First-principles data

PBEsol, quasi-harmonic to first order, at constant pressure, with the electrons' part, if any predicts that CuZn3 (space group Pnma) has an isobaric heat capacity C$_{p}$ at 300 K (PBEsol) of 100.4 J/(mol K).
PBEsol, quasi-harmonic to first order, at constant pressure, with the electrons' part, if any predicts that SrK$_{2}$P$_{4}$O$_{12}$ (space group I$\bar{4}$) has an isobaric heat capacity C$_{p}$ at 300 K (PBEsol) of 331 J/(mol K).
PBEsol, quasi-harmonic to first order, at constant pressure, with the electrons' part, if any gives SnPdYb (space group Pnma) an isobaric heat capacity C$_{p}$ at 300 K (PBEsol) of 77.1 J/(mol K).
PBEsol, quasi-harmonic to first order, at constant pressure predicts that ScBiO$_{3}$ (space group R3c) has an isobaric heat capacity C$_{p}$ at 300 K (PBEsol) of 104.0 J/(mol K).
PBEsol, quasi-harmonic to first order, at constant pressure predicts that CoTh$_{2}$Y$_{3}$C$_{2}$ (space group Pmmm) has an isobaric heat capacity C$_{p}$ at 300 K (PBEsol) of 181.6 J/(mol K).
PBEsol, quasi-harmonic to first order, at constant pressure, with the electrons' part, if any gives Zr$_{2}$HfNaN$_{4}$ (space group Cmmm) an isobaric heat capacity C$_{p}$ at 300 K (PBEsol) of 160.0 J/(mol K).
PBEsol, quasi-harmonic to first order, at constant pressure, with the electrons' part, if any gives AlTm$_{2}$Ge$_{2}$ (space group P4/mbm) an isobaric heat capacity C$_{p}$ at 300 K (PBEsol) of 123.0 J/(mol K).
PBEsol, quasi-harmonic to first order, at constant pressure gives AlSrSi (space group P$\bar{6}$m2) an isobaric heat capacity C$_{p}$ at 300 K (PBEsol) of 70.2 J/(mol K).